First-principles data

CuGaS2(110) [I-42d]/ZrO2(001) [P4_2/nmc], lattice match 2 by r²SCAN+rVV10 => ideal work of separation 0.974 J/m2, shortest interatomic distance across the interface 1.88 Å, interfacial dipole energy 0.306 eV